First-principles data

With a fit to the RPA's screening (on r2SCAN's bands), we obtain for Mg2CdZnS4 [Pmn21] a range-separation parameter μ of 1.23 Å⁻¹. Calculations on Ho2CuGe4O12 [P-1] with DFT (r2SCAN) yield a stiffness coefficient c44 of 45.7 GPa, a stiffness coefficient c55 of 57.8 GPa, a stiffness coefficient c66 of 49.2 GPa, a stiffness coefficient c14 of -10.9 GPa, a stiffness coefficient c15 of -2.7 GPa and a stiffness coefficient c16 of -15.2 GPa. With r2SCAN+U, we obtain for tetragonal copper gallium chromium oxide (CuGaCrO4) [P4122] an E_hull of 30 meV atom⁻¹ and a density of 5.79 g/cm3. Calculations on tetragonal LaCu2ScO2Se2 [P4mm] with DFT (r2SCAN) (remark: has imaginary modes) yield a most negative phonon frequency of -31 1/cm, an ω_max of 581 1/cm and a highest Γ-point LO phonon wavenumber of 566 1/cm.